Calculated properties

Compound	Space group	System	Functional	Remark	Result
cubic Cs3BiO3(110)	P213	top layer O, then CsO2, from the bulk band edges	DFT-HSE06	-	E_vac − E_CBM 0.37 eV
cubic Cs2PaBr6	Fm-3m	-	r2SCAN+rVV10	-	m*_DOS (electrons) 7.3 m_0; electron effective density of states (Nc) at room temperature 5e+20 cm⁻³; energy separation to the next conduction band of the same spin 0.00 eV; energy offset to the CBM of the other spin channel 0.49 eV; hole density-of-states effective mass 23 m_0; valence-band effective DOS at room temperature 2.7e+21 cm⁻³
tetragonal Ti5Te4 (110) covered by body-centered tetragonal In (110)	-	-	r2SCAN+rVV10	-	interfacial work of separation 0.656 J m⁻²; shortest film–substrate distance 2.97 angstrom; contact potential across the interface 0.225 eV
orthorhombic Bi3CrO7	C2221	-	r2SCAN+U	-	formation energy per atom -1.47 eV/atom
orthorhombic IrS2	Pnma	-	DFT-r2SCAN	-	stiffness coefficient c11 219 GPa; stiffness coefficient c12 106 GPa; stiffness coefficient c13 66.4 GPa; stiffness coefficient c22 285 GPa; stiffness coefficient c23 64.0 GPa; stiffness coefficient c33 269 GPa
monoclinic AgMgGaTe3	Cm	-	r2SCAN with spin–orbit coupling	The undoped crystal's own electrons and holes change the coefficient by 10 μV/K or more up to 10¹⁸ per cm³ at 600 K and up to 10¹⁹ at 900 K, and the second set's often at heavier doping and lower temperature too. Those values, of which some even have their sign reversed, hang on the gap, and on giving electrons and holes the same relaxation time. r2SCAN usually makes a gap too narrow. HSE06 gives these bands a gap of 0.97 eV	Seebeck coeff. (intrinsic, 3rd most conductive direction, 300 K) -1032 uV/K; Seebeck coeff. (intrinsic, 3rd most conductive direction, 600 K) -580 uV/K; Seebeck coeff. (intrinsic, 3rd most conductive direction, 900 K) -403 uV/K
triclinic C32H36Al2Cl2CrN2S2	P-1	-	r2SCAN+rVV10	-	hole effective mass along a direction 16° from [10−1] 7.6 m_0; hole effective mass along a direction 8° from [101] 10 m_0; hole effective mass at 17° from the normal to the ac plane 39 m_0
zinc-blende AlP	F-43m	Cr incorporated on the Al sublattice (Cr_Al)	the study of a defect (r2SCAN, along one configuration coordinate)	-	FWHM of the defect emission band at room temperature 0.31 eV; HR factor of the defect 6.7
TiAuCl6	P-1	-	DFT (LDA)	doubtful: it includes the strain energy of another functional's geometry	formation energy per atom -1.18 eV/atom
orthorhombic Na3Au2InO4	I222	-	DFT-HSE06	-	calculated E_gap 2.19 eV
tetragonal GeO2 (101) covered by monoclinic La2Si2O7 (001)	-	-	r2SCAN+rVV10	-	shortest film–substrate distance 1.85 angstrom
trigonal Ni4Ta2O9	P-3c1	-	r2SCAN+U	-	F_vib(50 K) 66 meV atom⁻¹; F_vib(100 K) 65 meV atom⁻¹; F_vib(200 K) 56 meV atom⁻¹; F_vib(298 K) 41 meV atom⁻¹; F_vib(600 K) -44 meV atom⁻¹; F_vib(1000 K) -212 meV atom⁻¹
hexagonal La2O3	P-3m1	holes	r2SCAN with spin–orbit coupling	-	S at carrier concentration 1e+18 cm⁻³ and T = 900 K 878 uV/K; S at carrier concentration 1e+19 cm⁻³ and T = 900 K 680 uV/K; S at carrier concentration 1e+20 cm⁻³ and T = 900 K 482 uV/K; S at carrier concentration 1e+21 cm⁻³ and T = 900 K 285 uV/K
K3TbGe3O8(OH)2	Pnma	-	DFT-r2SCAN	-	m*_DOS (electrons) 0.48 m_0; electron effective density of states (Nc) at room temperature 8.3e+18 cm⁻³; energy offset of the second conduction band from the first 0.68 eV; valence-band hole effective mass 17 m_0; hole density-of-states effective mass 20 m_0; valence-band effective DOS at room temperature 2.3e+21 cm⁻³
monoclinic AgCuScF6	C2/c	-	DFT-r2SCAN	-	F_vib(50 K) 45 meV atom⁻¹; F_vib(100 K) 41 meV atom⁻¹; F_vib(200 K) 25 meV atom⁻¹; F_vib(298 K) 0.0 meV atom⁻¹; F_vib(600 K) -118 meV atom⁻¹; F_vib(1000 K) -332 meV atom⁻¹
orthorhombic Sn2Si5C	Cmm2	-	DFT-HSE06	-	calculated E_gap 0.00 eV
clinoenstatite (MgSiO3)	P21/c	-	DFT-r2SCAN	-	average phonon frequency of the Mg atoms 327 cm^-1; average phonon frequency of the Si atoms 592 cm^-1; average phonon frequency of the O atoms 527 cm^-1
tetragonal CaO2	I4/mmm	-	DFT-PBEsol	doubtful: two programs disagree under PBEsol	reciprocal of the direction-averaged inverse hole effective mass 1.807 m_0
triclinic Ni11Fe2O14(-114)	P-1	-	DFT-r2SCAN	-	surface ionization potential 4.75 eV
amorphous Co88P12	-	-	DFT-r2SCAN	a learned potential made the glass; some cells are partly ordered	specific heat capacity in the harmonic approximation at 500 K 0.434 J/g·K; specific heat capacity in the harmonic approximation at 600 K 0.438 J/g·K
triclinic Al11O15N	P1	electrons	r2SCAN with spin–orbit coupling	-	maximum power factor divided by relaxation time at room temperature 2.6 ×10¹⁰ W/(m K² s); maximum power factor divided by relaxation time at 600 K 7.2 ×10¹⁰ W/(m K² s); maximum power factor divided by relaxation time at 900 K 13 ×10¹⁰ W/(m K² s)
Cs2Cd2F4BrCl	I4mm	-	DFT-r2SCAN	-	formation energy per atom -2.30 eV/atom
trigonal Cs3Ca2InCl9	P-3m1	-	r2SCAN+rVV10	-	calculated E_gap 0.54 eV
Cs2TlSn2Br7	I4/mmm	-	r2SCAN+rVV10	-	electric field gradient Vzz at Cs -3.13 ×10²¹ V/m²; EFG asymmetry parameter η at the Cs site 0.00; Cs NQCC (absolute value) 0.260 MHz; highest Cs NQR frequency 0.056 MHz; electric field gradient Vzz at Tl 0.21 ×10²¹ V/m²; EFG asymmetry parameter η at the Tl site 0.00
triclinic ordered Sr0.5Ca0.5AlSiN3	P1	-	DFT-r2SCAN	without LO-TO splitting	highest phonon wavenumber at q = 0 (without LO–TO splitting) 964 cm^-1
orthorhombic Cu6Au5Zn	Immm	-	DFT-r2SCAN	-	interband ε2 at 0.5 eV 54; interband ε2 at 0.75 eV 21; interband ε2 at 1 eV 8.8; interband ε2 at 1.25 eV 4.4; interband ε2 at 1.5 eV 2.6; interband ε2 at 2 eV 5.4
triclinic Y2TiO5(O2)	P-1	-	r2SCAN+rVV10	-	maximum local magnetic moment 0.58 μ_B; net magnetization 0.00 T; min(E_non-FM) − EFM -22 meV per magnetic atom
tetragonal Nb2RuPtSn2	I-42d	-	DFT-r2SCAN	signs depend on the cell's orientation	piezo constant e14 1.03 C/m2; piezo constant e36 1.16 C/m2
rhombohedral RbTbSe2 (10-14)/tetragonal CdSnAs2 (110)	-	-	r2SCAN+rVV10 with HSE06 band edges	4f levels left out	Ev(RbTbSe2) - Ev(CdSnAs2) -0.705 eV; Ec(RbTbSe2) - Ec(CdSnAs2) 1.64 eV
trigonal Ce2N2S	P-3m1	-	DFT-r2SCAN	-	E_hull 0.0 meV atom⁻¹; cohesive energy 6.06 eV/atom; calculated density 6.35 g cm⁻³
monoclinic C38H22	P21/c	-	rVV10	-	electron band mass 3.03 m_0
monoclinic MgCd2Cl6	C2/m	-	r2SCAN+rVV10 shifted to the HSE06 gap	-	threshold energy for direct absorption of 1 per micrometer 5.45 eV; calculated absorption onset energy minus bandgap 0.25 eV; threshold energy for direct absorption of 10 per micrometer 6.11 eV; coefficient of direct absorption for 589 nm light 0.00 per μm; ideal solar cell efficiency for a 0.5 μm thick absorber with direct absorption only 0.0 %